r²SCAN predicts that Co0.41Al0.2Fe0.15B0.24 metallic glass (remark: a learned potential made the glass) has a vibrational entropy at 300 K of 2.71 k_B per atom and a zero-point energy of 55.5 meV/atom.
r²SCAN+rVV10 predicts that a-Si0.69Zn0.31O1.69 (remark: a learned potential made the glass) has a vibrational entropy at 300 K of 2.02 k_B per atom and a zero-point energy of 93.7 meV/atom.
r²SCAN+rVV10 predicts that a-Al0.38Zr0.24Ta0.21Nb0.17O2 (remark: a learned potential made the glass) has a vibrational entropy at 300 K of 2.04 k_B per atom and a zero-point energy of 77.7 meV/atom.
r²SCAN predicts that Fe0.81Co0.08B0.11 metallic glass (remark: a learned potential made the glass) has a vibrational entropy at 300 K of 3.22 k_B per atom and a zero-point energy of 43.6 meV/atom.
r²SCAN+rVV10 predicts that a-Si0.88P0.12O2.06 (remark: a learned potential made the glass) has a vibrational entropy at 300 K of 1.70 k_B per atom and a zero-point energy of 105 meV/atom.
r²SCAN+rVV10 gives amorphous Ge34Sb34Se32 (remark: a learned potential made the glass) a vibrational entropy at 300 K of 5.05 k_B per atom and a zero-point energy of 24.3 meV/atom.
r²SCAN+rVV10 predicts that a-Zn0.42Ge0.3Si0.2In0.08O1.54 (remark: a learned potential made the glass) has a vibrational entropy at 300 K of 2.37 k_B per atom and a zero-point energy of 76.3 meV/atom.
r²SCAN+rVV10 gives amorphous Hf53Sc47 oxide (remark: a learned potential made the glass) a vibrational entropy at 300 K of 2.31 k_B per atom and a zero-point energy of 68.1 meV/atom.
r²SCAN+rVV10 predicts that amorphous Si41Ca25B19Al15 oxide (remark: a learned potential made the glass) has a vibrational entropy at 300 K of 1.88 k_B per atom and a zero-point energy of 97.7 meV/atom.
r²SCAN+rVV10 gives a-Si0.61Li0.25B0.14O1.555 (remark: a learned potential made the glass) a vibrational entropy at 300 K of 1.72 k_B per atom and a zero-point energy of 103 meV/atom.
r²SCAN+rVV10 predicts that amorphous Ge24Sb15Se40Te21 (remark: a learned potential made the glass) has a vibrational entropy at 300 K of 5.26 k_B per atom and a zero-point energy of 23.7 meV/atom.
r²SCAN predicts that Fe0.73Sc0.13B0.14 metallic glass (remark: a learned potential made the glass) has a vibrational entropy at 300 K of 3.30 k_B per atom and a zero-point energy of 43.2 meV/atom.
r²SCAN+rVV10 predicts that a-Si0.75Ti0.25O2 (remark: a learned potential made the glass) has a vibrational entropy at 300 K of 1.84 k_B per atom and a zero-point energy of 97.5 meV/atom.
r²SCAN predicts that amorphous Mo72Ti16Nb12 (remark: a learned potential made the glass; some cells are partly ordered) has a vibrational entropy at 300 K of 4.08 k_B per atom and a zero-point energy of 30.6 meV/atom.
r²SCAN+rVV10 gives a-Ge0.11Sb0.25Se0.64 (remark: a learned potential made the glass) a vibrational entropy at 300 K of 5.20 k_B per atom and a zero-point energy of 24.4 meV/atom.
r²SCAN gives Ni0.81B0.19 metallic glass (remark: a learned potential made the glass) a vibrational entropy at 300 K of 3.10 k_B per atom and a zero-point energy of 47.6 meV/atom.